Simulation summary

Within r2SCAN meta-GGA, CaCuP₂O₇ (space group P1̄, No. 2) is found to have a distance to the convex hull of 12 meV per atom, a cohesive energy of the solid of 5.37 eV per atom and a theoretical density of 3.62 g/cc. Within r²SCAN+rVV10, Hg(SeH)Br (space group Cm, No. 8) is found to have a distance to the convex hull of 72 meV per atom, a cohesive energy of the solid of 2.06 eV per atom, a theoretical density of 6.01 g/cc and a formation energy per atom including spin-orbit coupling of -0.244 eV per atom. Measurements on SrRuO3 (orthorhombic, Pnma) find a density of 6.484 g/cm³. Within r2SCAN meta-GGA, SRO (space group P2₁/m, No. 11) is found to have a distance to the convex hull of 67 meV per atom, a cohesive energy of the solid of 5.31 eV per atom and a theoretical density of 6.01 g/cc. Within r²SCAN+rVV10, PaHTeSe (space group R3m, No. 160) is found to have a distance to the convex hull of 0.0 meV per atom, a cohesive energy of the solid of 4.71 eV per atom, a theoretical density of 7.75 g/cc and a formation energy per atom including spin-orbit coupling of -1.138 eV per atom. Within r2SCAN meta-GGA, CaBi₂O₅ (space group C2/c, No. 15) is found to have a distance to the convex hull of 93 meV per atom, a cohesive energy of the solid of 4.19 eV per atom, a theoretical density of 6.51 g/cc and a formation energy per atom including spin-orbit coupling of -1.469 eV per atom. Rb₂Be₃S₄ (space group Ibam, No. 72) was studied in r2SCAN meta-GGA, where its distance to the convex hull equals 0.0 meV per atom, its cohesive energy of the solid equals 4.05 eV per atom and its theoretical density equals 3.00 g/cc. RbHoCdBr₆ (space group P3̄1c, No. 163) was studied in r²SCAN+rVV10 (remark: 4f levels left out), where its distance to the convex hull equals 28 meV per atom and its theoretical density equals 4.31 g/cc. C₁₀H₈Dy₂N₄O₁₄S (space group C2/c, No. 15) was studied in r²SCAN+rVV10 (remark: 4f levels left out), where its distance to the convex hull equals 103 meV per atom and its theoretical density equals 3.03 g/cc. BiPaSe₄ (space group P2/m, No. 10) was studied in r²SCAN+rVV10, where its distance to the convex hull equals 9 meV per atom, its cohesive energy of the solid equals 4.42 eV per atom, its theoretical density equals 6.84 g/cc and its formation energy per atom including spin-orbit coupling equals -1.009 eV per atom. NaAgAs₂O₆ (space group C2/c, No. 15) was studied in r2SCAN meta-GGA, where its distance to the convex hull equals 18 meV per atom, its cohesive energy of the solid equals 3.97 eV per atom and its theoretical density equals 4.57 g/cc. CsScUSe₅ (space group Cmcm, No. 63) was studied in r²SCAN+rVV10, where its distance to the convex hull equals 0.0 meV per atom, its cohesive energy of the solid equals 4.65 eV per atom, its theoretical density equals 5.86 g/cc and its formation energy per atom including spin-orbit coupling equals -1.583 eV per atom. KAgHF₆ (space group P1, No. 1) was studied in r2SCAN meta-GGA, where its distance to the convex hull equals 46 meV per atom, its cohesive energy of the solid equals 2.89 eV per atom and its theoretical density equals 3.34 g/cc. BaCaAg₂Sb₂ (space group P3̄m1, No. 164) was studied in r²SCAN+rVV10, where its distance to the convex hull equals 1 meV per atom, its cohesive energy of the solid equals 3.59 eV per atom, its theoretical density equals 6.32 g/cc and its formation energy per atom including spin-orbit coupling equals -0.864 eV per atom. In the lab, TlMnCl3 (phase not stated) shows a density of 4.76 g/cm³ (immersion in toluene). Within r²SCAN+U+rVV10, thallium manganese chloride (space group Pnma, No. 62) is found to have a distance to the convex hull of 0.0 meV per atom, a theoretical density of 4.93 g/cc and a formation energy per atom including spin-orbit coupling of -1.444 eV per atom. Within r2SCAN meta-GGA, Ca₄MgSi₂N₆ (space group Fddd, No. 70) is found to have a distance to the convex hull of 0.0 meV per atom, a cohesive energy of the solid of 5.03 eV per atom and a theoretical density of 3.08 g/cc. Within r²SCAN+U, BaPuF₆ (space group R3̄m, No. 166) is found to have a distance to the convex hull of 108 meV per atom and a theoretical density of 3.82 g/cc. K₃Tl₃HgBr₈ (space group R3̄m, No. 166) was studied in r²SCAN+rVV10, where its distance to the convex hull equals 49 meV per atom, its cohesive energy of the solid equals 2.74 eV per atom, its theoretical density equals 4.70 g/cc and its formation energy per atom including spin-orbit coupling equals -1.210 eV per atom. Within r2SCAN meta-GGA, KNiPaS₄ (space group P1̄, No. 2) is found to have a distance to the convex hull of 42 meV per atom, a cohesive energy of the solid of 4.78 eV per atom, a theoretical density of 4.42 g/cc and a formation energy per atom including spin-orbit coupling of -1.402 eV per atom. Within r2SCAN meta-GGA, strontium yttrium niobate (space group Fm3̄m, No. 225) is found to have a distance to the convex hull of 69 meV per atom, a cohesive energy of the solid of 6.44 eV per atom and a theoretical density of 5.18 g/cc. Tl3BrF2 (space group P21/m) was studied in r²SCAN+rVV10, where its distance to the convex hull equals 22 meV per atom, its cohesive energy of the solid equals 3.27 eV per atom, its theoretical density equals 7.87 g/cc and its formation energy per atom including spin-orbit coupling equals -1.471 eV per atom. Experiment gives K2U2O7 (R-3m) a formation enthalpy of -3250.5 kJ/mol (298.15 K, solution calorimetry). potassium diuranate (space group P2₁/c, No. 14) was studied in r2SCAN meta-GGA, where its distance to the convex hull equals 0.0 meV per atom, its cohesive energy of the solid equals 6.03 eV per atom, its theoretical density equals 6.00 g/cc and its formation energy per atom including spin-orbit coupling equals -3.107 eV per atom. Rb2Cr2UO10 (space group P-1) was studied in r2SCAN meta-GGA, where its distance to the convex hull equals 0.0 meV per atom, its cohesive energy of the solid equals 5.20 eV per atom, its theoretical density equals 4.14 g/cc and its formation energy per atom including spin-orbit coupling equals -2.385 eV per atom. Within r2SCAN meta-GGA, antiperovskite Ca3SnO (space group Pm-3m) is found to have a distance to the convex hull of 0.0 meV per atom, a cohesive energy of the solid of 4.28 eV per atom, a theoretical density of 3.79 g/cc and a formation energy per atom including spin-orbit coupling of -1.808 eV per atom. Within r²SCAN+rVV10, Ba₂ScInTe₅ (space group Cmc2₁, No. 36) is found to have a distance to the convex hull of 5 meV per atom, a cohesive energy of the solid of 4.13 eV per atom, a theoretical density of 5.63 g/cc and a formation energy per atom including spin-orbit coupling of -1.479 eV per atom.